First-principles data

compound	symmetry	method	remark	heat of formation [eV per atom]
Au2Ag	Cmcm	PBEsol	-	-0.05
Ag2MgAsSe4	I-4	r2SCAN+rVV10	-	-0.34
Ba(SCN)2	C2/c	r2SCAN	-	-0.59
ScGa7	Fm-3m	r2SCAN	-	-0.14
CaOs2O6	P-31m	r2SCAN	-	-1.67
Rb2P3	Fmmm	r2SCAN+rVV10	-	-0.57
Lu2Ge2O7	C2/m	MACE-MPA-0 (machine-learned potential)	-	-2.82
C5H11O6P	P-1	r2SCAN+rVV10	-	-0.71
KNaAuSb	Amm2	r2SCAN+rVV10	-	-0.51
Nb2RhSi2	P4/mbm	r2SCAN	-	-0.73
Pt2CuIn	P4/mmm	r2SCAN	-	-0.43
V2Al	I4/mcm	PET-OMat-S (machine-learned potential)	-	0.07
Cs4NiPtAs4	Pnnm	r2SCAN	-	-0.60
Co2Ni3	C2/m	WC	doubtful: it includes the strain energy of another functional's geometry	0.00
La4AlSn3	Pmm2	r2SCAN	-	-0.82
CoNiSn3	P-3m1	r2SCAN	-	-0.01
ordered Fe3Al2.5Ga1.5	Pm	SevenNet-l3i5 (machine-learned potential)	-	-0.28
AgFe2Br8	C2/m	r2SCAN+U+rVV10	-	-0.50
Rb2NiAs2	Cmcm	r2SCAN+rVV10	-	-0.52
ordered Sc3Ta0.5Nb0.5O	Fm-3m	r2SCAN+rVV10	-	-1.17
RbSrMnI5	C2/c	r2SCAN+U+rVV10	-	-1.43
Ca2Co2B2P4O16(OH)2·4H2O	P-1	r2SCAN+U	-	-2.10
CaMg2AgAu4	R-3m	r2SCAN	-	-0.50
ZrTa6C7	C2/m	SCAN	doubtful: it includes the strain energy of another functional's geometry	-0.69